r2SCAN+U run on BiCr2WO8 (space group Cmmm) finished: bulk modulus K = 201 GPa
DFT-r2SCAN run on La9Cu4Pd5O18 (space group P4/mmm) finished: bulk modulus K = 147 GPa
DFT-r2SCAN run on Ho3Rh9Sn3Si2 (space group P-62m) finished: bulk modulus K = 170 GPa
DFT-r2SCAN run on Mg6AgIn2 (space group P-62m) finished: bulk modulus K = 49 GPa